First-principles data

Calculations on Li₂NiO₃ (space group C2/m, no. 12) (for T = 600 K) with r2SCAN+U yield a κL of 5.7 W m⁻¹ K⁻¹, an isotopically pure lattice thermal conductivity of 5.7 W m⁻¹ K⁻¹, a lattice thermal conductivity at a crystallite size of 100 nm of 4.9 W m⁻¹ K⁻¹, a lattice thermal diffusivity (D_lat) of 1.2 mm²/s, a volumetric heat capacity at constant volume of 4.78 MJ/(m³ K) and a heat-capacity-weighted anharmonic linewidth (% of frequency) of 5.9.
With r²SCAN, we obtain for V₂Rh₅Pt₅ (space group C2/m, no. 12) a stiffness coefficient c46 of 0.1 GPa.
With r2SCAN + spin-orbit coupling, we obtain for electrons as charge carriers in LiCl·H₂O (space group Cmcm, no. 63) a Seebeck coefficient α for a doping density of 1e+18/cm³ at 600 K of -488 uV/K, a Seebeck coefficient α for a doping density of 1e+19/cm³ at 600 K of -293 uV/K and a Seebeck coefficient α for a doping density of 1e+20/cm³ at 600 K of -120 uV/K.
With r²SCAN, we obtain for Y₃CuSiSe₇ (space group P6₃, no. 173) a Vzz at the Si nucleus of -0.67 ×10²¹ V/m² and a (Vxx − Vyy)/Vzz at the Si site of 0.00.
Calculations on wurtzite-derived Zn₂PN₃ with optB86b-vdW yield a calculated density of 5.34 g/cm^3 and a signed distance to the hull of all other phases (positive above) of -189 meV/atom.
With r2SCAN shifted to the HSE06 gap, we obtain for CeHfTi₂O₈ (space group I-4, no. 82) a n∞ of 2.28, an ion-clamped dielectric constant of 5.19, a refractive index at a wavelength of 589 nm of 2.37, a long-wavelength Δn of 0.101, a double refraction for 589 nm light of 0.110 and an Abbe number of 18.
With r2SCAN+rVV10, we obtain for CaF2-type NiSi₂(111)/chalcopyrite-type CuPN₂(110) a shortest nearest-neighbor distance across the interface of 1.75 Å and an interface dipole potential of -0.565 eV.
Calculations on the 193Ir nuclear gamma resonance (NGR) spectrum of IrZn₃ (space group I4/mmm, no. 139) with r²SCAN yield an Ir isomer shift relative to Ir metal of -0.79 mm/s.
With r²SCAN, we obtain for a neutral boron interstitial (Bᵢ) in Ir₇In (space group Fm-3m, no. 225) (supercell of 32 atoms) a maximum atomic displacement in the host lattice of 0.281 Å.
With r2SCAN shifted to the HSE06 gap, we obtain for SrZnPH (space group P4/nmm, no. 129) a calculated absorption onset relative to the band gap of 1.28 eV, an energy at which direct absorption first reaches 10 per micrometre of 3.46 eV, a direct absorption coefficient at 589 nm of 0.19 per μm and an ideal solar cell efficiency for a 0.5 μm thick absorber with direct absorption only of 7.2 %.
With r²SCAN, we obtain for TaPt₈Ga₂ (space group C2/m, no. 12) an orbital-resolved DOS at EF for Ta 5d (eV⁻¹ per Ta atom) of 0.60, an orbital-resolved DOS at EF for Pt 5d (eV⁻¹ per Pt atom) of 0.67, an orbital-resolved DOS at EF for Ga 4s (eV⁻¹ per Ga atom) of 0.091 and an orbital-resolved DOS at EF for Ga 4p (eV⁻¹ per Ga atom) of 0.27.
With r2SCAN+rVV10, we obtain for a neutral Te vacancy in Ag2MgSiTe4 (space group I-42m) (Te-rich) a defect formation energy without geometry optimisation of 3.17 eV and a Δμ_tot of 0.0 Bohr magnetons.
With HSE06, we obtain for NiPtAl₂ (space group P4/mmm, no. 123) (+1.6% [001] uniaxial strain) (remark: without LO-TO splitting) an ω_max(Γ) of 341 cm⁻¹.
Calculations on the D019 Co₃Pt(10-11) surface with r²SCAN yield a surface energy of 2.36 J/m².
Calculations on Pd (palladium) with r²SCAN yield a magnetic moment of 0.42 μB per atom.
Calculations on Ruddlesden–Popper Ba₃Sn₂O₇ with r²SCAN yield a Li storage capacity down to 1.5 V of 0 mAh/g.
Calculations on Chevrel phase MgMo₆S₈ with r²SCAN yield a size of the Mo NMR quadrupolar coupling CQ of 1.60 MHz and a highest NQR transition frequency for Mo of 0.477 MHz.
Calculations on CrPd₉Ga₂ (space group P4/mmm, no. 123) with r²SCAN yield a plasma frequency of 3.00 eV, a vF,rms of 2.54 ×10⁵ m/s, a product of resistivity and mean free path of 15.7 ×10⁻¹⁶ Ω m², a lowest free-carrier plasma energy of 2.59 eV, a largest intraband plasma frequency of 3.18 eV and a ρ × λ (best axis) of 14.4 ×10⁻¹⁶ Ω m².
Calculations on C₆H₁₀Br₂Cl₂CuN₈ (space group P2₁/c, no. 14) with HSE06 yield a calculated smallest direct gap of 2.84 eV.
With r²SCAN, we obtain for genthelvite (Zn₄Be₃Si₃O₁₂S) a V/N of 11.6 Å³ per atom.
With PBEsol, we obtain for ordered Ti₃Al₀.₅In₀.₅N (space group P4/mmm, no. 123) a reflectivity at 589 nm of 55.94 %, a refractive index at a wavelength of 589 nm of 4.383, an extinction coefficient at 589 nm of 3.288, a refractive index at a wavelength of 193 nm of 1.375 and an extinction coefficient at 193 nm of 2.520.
With r²SCAN, we obtain for MgHf₂Zr₆ (space group P-6m2, no. 187) a spectral width of the hyperbolic regime of 0.00 eV and a mean ε2 over 800–2500 nm (interband only, no Drude term) of 49.
With LAK, we obtain for VSb (vanadium antimonide) (space group P6/mmm, no. 191) a calculated energy gap of 0.00 eV.
Calculations on Sc₃Ir₂In₄ (space group P-6, no. 174) with r²SCAN yield a number of 5p electrons per indium atom in filled states of 2.4 and an occupied In 5p band centre relative to EF of -3.01 eV.